At the rVV10 level, PtLaI [P-3m1, trigonal] (+0.75% biaxial strain in the (0001) plane) shows a strain energy of 0.685 meV atom⁻¹ and a ⟨σ∥⟩ (tension positive) of 0.432 GPa.
At the SevenNet-l3i5 (machine-learned potential) level, SrS3 [Aea2, orthorhombic] (+2.4% biaxial strain in the (001) plane, other dimensions held) (remark: doubtful: it relaxed to a cell whose proportions differ from the given one's by over 8%) shows a strain energy of 5.658 meV atom⁻¹ and a ⟨σ∥⟩ (tension positive) of 1.381 GPa.